First-principles data

Within HSE06 + spin-orbit coupling, hole-type charge carriers in PdSb2S4 [P21/c] is found to have an absolute Seebeck coefficient S(T = 600 K) at doping level N = 1e+18 cm⁻³ of 532 μV K⁻¹, an absolute Seebeck coefficient S(T = 600 K) at doping level N = 1e+19 cm⁻³ of 336 μV K⁻¹, an absolute Seebeck coefficient S(T = 600 K) at doping level N = 1e+20 cm⁻³ of 156 μV K⁻¹ and an absolute Seebeck coefficient S(T = 600 K) at doping level N = 1e+21 cm⁻³ of 47 μV K⁻¹.
Within r²SCAN+rVV10, TlSrO2Br [P21/m] is found to have an energy separation ΔE to the next valence band of 0.00 eV.